Ba2Ag4AuZn3 (P-4m2) / r²SCAN / reflectance at a wavelength of 450 nm: 69 % / reflectance at a wavelength of 550 nm: 73 % / reflectance at a wavelength of 633 nm: 66 % / reflectance at a wavelength of 650 nm: 65 %
HfNiCuAl (P-6m2) / r²SCAN / reflectance at a wavelength of 450 nm: 47 % / reflectance at a wavelength of 550 nm: 46 % / reflectance at a wavelength of 633 nm: 44 % / reflectance at a wavelength of 650 nm: 44 %
Au2InSn (Pmmn) / r²SCAN / reflectance at a wavelength of 450 nm: 76 % / reflectance at a wavelength of 550 nm: 78 % / reflectance at a wavelength of 633 nm: 77 % / reflectance at a wavelength of 650 nm: 76 %
MgNiSn3 (Cmmm) / r²SCAN / reflectance at a wavelength of 450 nm: 57 % / reflectance at a wavelength of 550 nm: 60 % / reflectance at a wavelength of 633 nm: 60 % / reflectance at a wavelength of 650 nm: 61 %
HfZrCuGe4 (Cmcm) / r²SCAN / reflectance at a wavelength of 450 nm: 51 % / reflectance at a wavelength of 550 nm: 56 % / reflectance at a wavelength of 633 nm: 57 % / reflectance at a wavelength of 650 nm: 57 %
DyPt2Si2 (I4/mmm) / r²SCAN / reflectance at a wavelength of 450 nm: 42 % / reflectance at a wavelength of 550 nm: 50 % / reflectance at a wavelength of 633 nm: 52 % / reflectance at a wavelength of 650 nm: 54 %
SnP2 (Pa-3) / r²SCAN / reflectance at a wavelength of 450 nm: 48 % / reflectance at a wavelength of 550 nm: 47 % / reflectance at a wavelength of 633 nm: 48 % / reflectance at a wavelength of 650 nm: 46 %
Zr2FeCu (P4/mmm) / r²SCAN / reflectance at a wavelength of 450 nm: 45 % / reflectance at a wavelength of 550 nm: 48 % / reflectance at a wavelength of 633 nm: 49 % / reflectance at a wavelength of 650 nm: 49 %
Ca2La6CoRu (Fm-3m) / r²SCAN / reflectance at a wavelength of 450 nm: 53 % / reflectance at a wavelength of 550 nm: 52 % / reflectance at a wavelength of 633 nm: 50 % / reflectance at a wavelength of 650 nm: 51 %
CaNi4Sn (F-43m) / r²SCAN / reflectance at a wavelength of 450 nm: 46 % / reflectance at a wavelength of 550 nm: 46 % / reflectance at a wavelength of 633 nm: 50 % / reflectance at a wavelength of 650 nm: 54 %
Li2AuBi (F-43m) / r²SCAN / reflectance at a wavelength of 450 nm: 43 % / reflectance at a wavelength of 550 nm: 38 % / reflectance at a wavelength of 633 nm: 40 % / reflectance at a wavelength of 650 nm: 39 %
Y2Rh2Au (P4/mbm) / r²SCAN / reflectance at a wavelength of 450 nm: 56 % / reflectance at a wavelength of 550 nm: 57 % / reflectance at a wavelength of 633 nm: 59 % / reflectance at a wavelength of 650 nm: 59 %
Ba3ZnGa4 (Pmmn) / r²SCAN / reflectance at a wavelength of 450 nm: 48 % / reflectance at a wavelength of 550 nm: 52 % / reflectance at a wavelength of 633 nm: 49 % / reflectance at a wavelength of 650 nm: 49 %
Sc6Si2AsSe3 (C2/m) / r²SCAN / reflectance at a wavelength of 450 nm: 36 % / reflectance at a wavelength of 550 nm: 39 % / reflectance at a wavelength of 633 nm: 44 % / reflectance at a wavelength of 650 nm: 44 %
TmFe2O4 (C2/m) / r2SCAN+U / reflectance at a wavelength of 450 nm: 12 % / reflectance at a wavelength of 550 nm: 11 % / reflectance at a wavelength of 633 nm: 12 % / reflectance at a wavelength of 650 nm: 12 %
Ca2Pt6GeP (Pmmn) / r²SCAN / reflectance at a wavelength of 450 nm: 53 % / reflectance at a wavelength of 550 nm: 52 % / reflectance at a wavelength of 633 nm: 49 % / reflectance at a wavelength of 650 nm: 50 %
ZrPdPtIn (F-43m) / r²SCAN / reflectance at a wavelength of 450 nm: 33 % / reflectance at a wavelength of 550 nm: 43 % / reflectance at a wavelength of 633 nm: 37 % / reflectance at a wavelength of 650 nm: 36 %
V5Ge2As (I4/mcm) / r²SCAN / reflectance at a wavelength of 450 nm: 51 % / reflectance at a wavelength of 550 nm: 53 % / reflectance at a wavelength of 633 nm: 54 % / reflectance at a wavelength of 650 nm: 54 %
Sc2Pt3Al (R-3m) / r²SCAN / reflectance at a wavelength of 450 nm: 53 % / reflectance at a wavelength of 550 nm: 48 % / reflectance at a wavelength of 633 nm: 51 % / reflectance at a wavelength of 650 nm: 53 %
SrZn2Ga2 (I4/mmm) / r²SCAN / reflectance at a wavelength of 450 nm: 53 % / reflectance at a wavelength of 550 nm: 52 % / reflectance at a wavelength of 633 nm: 40 % / reflectance at a wavelength of 650 nm: 41 %
LiPb2Br6 (Pnnm) / r2SCAN+rVV10 / reflectance at a wavelength of 450 nm: 12 % / reflectance at a wavelength of 550 nm: 12 % / reflectance at a wavelength of 633 nm: 13 % / reflectance at a wavelength of 650 nm: 13 %
Sc2Mg2Pd (I4/mmm) / r²SCAN / reflectance at a wavelength of 450 nm: 47 % / reflectance at a wavelength of 550 nm: 56 % / reflectance at a wavelength of 633 nm: 63 % / reflectance at a wavelength of 650 nm: 64 %
Nb12SnSb3 (Pmmm) / r²SCAN / reflectance at a wavelength of 450 nm: 55 % / reflectance at a wavelength of 550 nm: 56 % / reflectance at a wavelength of 633 nm: 56 % / reflectance at a wavelength of 650 nm: 57 %
Ag4Zn5Ga2 (P2/m) / r²SCAN / reflectance at a wavelength of 450 nm: 75 % / reflectance at a wavelength of 550 nm: 77 % / reflectance at a wavelength of 633 nm: 77 % / reflectance at a wavelength of 650 nm: 77 %
MoPt3 (I4/mmm) / r²SCAN / reflectance at a wavelength of 450 nm: 65 % / reflectance at a wavelength of 550 nm: 68 % / reflectance at a wavelength of 633 nm: 66 % / reflectance at a wavelength of 650 nm: 65 %
TaW3B4 (Pmm2) / r²SCAN / reflectance at a wavelength of 450 nm: 52 % / reflectance at a wavelength of 550 nm: 53 % / reflectance at a wavelength of 633 nm: 59 % / reflectance at a wavelength of 650 nm: 62 %
Hf2NbSn (P4/mmm) / r²SCAN / reflectance at a wavelength of 450 nm: 50 % / reflectance at a wavelength of 550 nm: 48 % / reflectance at a wavelength of 633 nm: 49 % / reflectance at a wavelength of 650 nm: 50 %
La2Pt3Ge (Pmm2) / r²SCAN / reflectance at a wavelength of 450 nm: 43 % / reflectance at a wavelength of 550 nm: 48 % / reflectance at a wavelength of 633 nm: 52 % / reflectance at a wavelength of 650 nm: 52 %
Y4Ru3Rh (P4/mmm) / r²SCAN / reflectance at a wavelength of 450 nm: 35 % / reflectance at a wavelength of 550 nm: 43 % / reflectance at a wavelength of 633 nm: 48 % / reflectance at a wavelength of 650 nm: 49 %
Au4In3Sb (Pmm2) / r²SCAN / reflectance at a wavelength of 450 nm: 77 % / reflectance at a wavelength of 550 nm: 80 % / reflectance at a wavelength of 633 nm: 80 % / reflectance at a wavelength of 650 nm: 80 %
Ba2PdAl (R3m) / r2SCAN+rVV10 / reflectance at a wavelength of 450 nm: 49 % / reflectance at a wavelength of 550 nm: 60 % / reflectance at a wavelength of 633 nm: 63 % / reflectance at a wavelength of 650 nm: 63 %
CaCoIr (Imma) / r²SCAN / reflectance at a wavelength of 450 nm: 58 % / reflectance at a wavelength of 550 nm: 59 % / reflectance at a wavelength of 633 nm: 59 % / reflectance at a wavelength of 650 nm: 59 %